Crystal	Space group	System	Theory	Electron mobility at 900 K (AMSET) [cm²/(V s)]	AMSET-calculated n-type mobility at 900 K along the axis with the second-highest mobility [cm²/(V s)]	Fröhlich scattering fraction for electrons in the impurity-free crystal at 900 K [%]	Electron POP scattering rate at 900 K (undoped crystal) [per ps]	AMSET carrier mobility at an n-type doping level of 10¹⁹ cm⁻³ and T = 900 K [cm²/(V s)]	Electrical conductivity at an electron concentration of 10¹⁹ cm⁻³ and 900 K (AMSET) [S/cm]
Pb3Cd2O8	P6_3mc	temperature: 900, bands: hse06, carriers: electrons, doping: 19	AMSET without the carriers' screening of phonons (r²SCAN's bands fitted to HSE06's, with spin-orbit coupling)	32	34	99	238.6	29	46